DFT results

DFT-PBEsol gives Na₂AgCoCl₆ (space group #164) a conventional cell volume (10 atoms) of 246.2 Å³.

PBE+D3(BJ) predicts that tin(IV) chloride (space group #13) has a volume of the unit cell (10 atoms) of 272.1 Å³ and a volume per atom of 27.21 Å³.